Simulation summary

Q: What does r2SCAN+U give for Ni3 O6 Zn1 [R3]?
A: The unit cell volume (hexagonal axes) is 276.6 Å³ and the number of formula units Z is 3.

Task: estimate the PBE+D3(BJ) result for Janus SnSSe [P3m1].
Answer: unit-cell volume 71.76 Å³ and number of formula units Z 1

Task: estimate the r2SCAN+rVV10 result for C1 Hf1 O4 [P1].
Answer: cell volume (78 atoms) 1006 Å³ and volume per atom 12.90 Å³

Q: What does DFT-PBEsol give for Li1 S2 Y1 [I4_1/amd]?
A: The cell volume (16 atoms) is 317.1 Å³.

Task: estimate the PBE+D3(BJ) result for Ag1 O2 Sb1 [P4mm].
Answer: cell volume (4 atoms) 58.91 Å³

Task: estimate the DFT (r2SCAN) result for InSbO2 [R-3m].
Answer: unit cell volume (hexagonal axes) 192.0 Å³ and number of atoms in the cell 12

Q: What does DFT (r2SCAN) give for O6 Pd1 Sr2 Te1 [C2/m]?
A: The cell volume V is 276.6 Å³ and the number of atoms in the cell is 20.

Q: What does DFT-PBE give for Nb1 O6 Sr2 Zr1 [P4/mmm]?
A: The volume of the conventional unit cell is 139.8 Å³ and the number of formula units Z is 1.

Task: estimate the PET-OMat-S (machine-learned potential) result for Mg1 Mo3 [Pm-3n].
Answer: unit-cell volume 127.5 Å³ and number of formula units Z 2

Q: What does DFT (r2SCAN) give for Cd1 Hg3 Se5 Zn1 [Imm2]?
A: The unit-cell volume is 558.5 Å³ and the number of formula units Z is 2.

Task: estimate the r2SCAN+rVV10 result for Bi1 La1 Li1 Sb1 [I4/mmm].
Answer: conventional cell volume (Z = 4) 438.4 Å³

Task: estimate the r2SCAN+rVV10 result for As1 Ga1 O6 Ti1 [P321].
Answer: volume of the conventional unit cell (Z = 3) 262.2 Å³

Task: estimate the MS1 result for As3 Ga1 In3 N1 [R3m].
Answer: volume of the conventional unit cell (hexagonal axes, Z = 3) 585.6 Å³

Task: estimate the DFT (r2SCAN) result for Cu1 O4 W1 [P2_1].
Answer: volume of the conventional unit cell (12 atoms) 136.3 Å³ and volume per atom 11.36 Å³

Task: estimate the DFT (r2SCAN) result for Hf1 Sc3 Si8 [Pmm2].
Answer: conventional cell volume 199.8 Å³, number of formula units Z 1 and volume per atom 16.65 Å³

Q: What does r2SCAN+rVV10 give for ordered Mg0.25Cd0.75Se [I-42m]?
A: The unit cell volume (16 atoms) is 444.2 Å³.

Task: estimate the vdW-DF2 result for hexagonal Laves phase YOs2.
Answer: unit cell volume (Z = 4) 232.6 Å³

Q: What does vdW-DF-cx give for Rb2 Sn3 Te5 [C2/m]?
A: The unit-cell volume is 773.8 Å³, the number of formula units Z is 2 and the volume per atom is 38.69 Å³.

Q: What does DFT-PBEsol give for Ce1 Ga1 Ni1 [P-62m]?
A: The cell volume V is 157.0 Å³ and the number of formula units Z is 3.

Task: estimate the optB88-vdW result for ZnInGaSnN4 [Pm].
Answer: volume of the unit cell (8 atoms) 113.0 Å³ and volume per atom 14.12 Å³

Task: estimate the DFT (r2SCAN) result for Al2 Ca1 Si2 [I4/mmm].
Answer: unit cell volume (10 atoms) 189.3 Å³

Task: estimate the DFT (r2SCAN) result for N1 Tm3 Zn1 [Pnma].
Answer: unit cell volume 396.2 Å³ and number of atoms in the cell 20

Q: What does DFT (LDA) give for Al1 K1 O2 [Pna2_1]?
A: The volume of the unit cell (16 atoms) is 224.0 Å³.

Task: estimate the DFT (r2SCAN) result for Fe8 Sn1 [R-3].
Answer: cell volume (hexagonal axes, Z = 3) 341.0 Å³